Simulation summary

When RuGaGe (No. 216) is calculated with HSE06, the lowest ω_opt(Γ) (< 0 if imaginary) is 176.4 cm-1. We ran evGW0 from r²SCAN on ZnSnAsP (No. 9) and found that its smallest direct gap from eigenvalue self-consistent GW0 is 1.21 eV. When Na3VP3O9N (P213) is calculated with HSE06, the calculated minimum direct energy gap is 3.43 eV. When AuSn4SeS2 (No. 10) is calculated with r²SCAN, the R(450 nm) is 60 %, the R(550 nm) is 57 %, the R(633 nm) is 59 % and the R(650 nm) is 60 %. When a SrS(100) [Fm-3m]/RuP2(101) [Pnnm] junction is calculated with r²SCAN+rVV10, the work of separation per unit area is 0.867 J/m^2, the shortest film–substrate distance is 2.63 angstrom and the interface dipole is -1.84 eV. We ran r²SCAN+rVV10 on Ge2TeSe (No. 6) and found that its electric field gradient (EFG) Vzz at selenium nuclei is -7.12 ×10²¹ V/m² and its selenium electric field gradient (EFG) asymmetry parameter is 0.40. We ran r²SCAN with HSE06's shift on IZO glass (Zn:In = 75:25) (remark: a learned potential made the glass) and found that its index of refraction (n) for 633 nm light is 2.148. We ran r²SCAN on the (010) surface of Mg4HgS5 (Cmc21) and found that its surface energy per unit area is 0.53 J/m^2. When Pnma PtSi(100) on Fm-3m TbTe(100), fit 2 is calculated with r²SCAN+rVV10, the work of separation per unit area is 2.07 J/m^2, the shortest film–substrate distance is 2.68 angstrom and the contact potential difference Φ(PtSi) − Φ(TbTe) is 1.82 eV. When Ca4InGeN2 (No. 38) is calculated with r²SCAN, the electronic DOS at the Fermi energy is 0.21 per eV per atom. When Cs6Ho21S34Cl (No. 12) is calculated with r²SCAN+rVV10, the elastic stiffness C44 is 36.3 GPa, the elastic stiffness C55 is 27.4 GPa, the elastic stiffness C66 is 25.3 GPa, the elastic stiffness C15 is 5.0 GPa, the elastic stiffness C25 is -3.0 GPa and the elastic stiffness C35 is -0.8 GPa. We ran r²SCAN on Zr6MnGa2 (No. 189) and found that its logarithmic volume derivative of the magnetic moment is 2.90 and its B is 98.1 GPa. We ran r²SCAN on the (100) face of LaNiSb (No. 216) (LaSb termination above Ni, from the bulk band edges) and found that its surface electron affinity χ is 2.73 eV. When La3Ag2In9 (No. 71) is calculated with r²SCAN, the avg. Bader vol. (La) is 25.5 Å^3, the avg. Bader vol. (Ag) is 23.0 Å^3 and the avg. Bader vol. (In) is 26.5 Å^3. We ran r²SCAN on ZnO (Cmcm) and found that its crystallographic density Dx is 6.47 g/cm3, its energy relative to competing phases is 122 meV per atom and its cohesive energy is 3.64 eV atom⁻¹. Experiment gives ZnO (P63mc) a cohesive energy of 3.773 eV per atom. Experiment gives ZnO (zincite, P63mc) a density of 5.606 g/cm³. We ran r²SCAN on Zr2CAs (P63/mmc) (remark: metallic, and in good metals electrons carry most of the heat) and found that its electronic part of the thermal conductivity at 300 K derived from the electrical resistivity via the W–F law is 17 W/(m·K), its bulk modulus divided by modulus of rigidity is 1.58, its speed of longitudinal sound waves is 6.79 km s⁻¹, its transverse sound velocity is 3.98 km s⁻¹, its Debye-averaged speed of sound is 4.41 km s⁻¹, its Debye temperature θD is 516 K and its amorphous limit of the lattice thermal conductivity is 1.3 W/(m·K).